Calculated properties

GaLa2Si2 (C2/m) | r²SCAN | L*: 75 | redness (a*): 2 | CIELAB b*: 1 | metric chroma C*ab: 2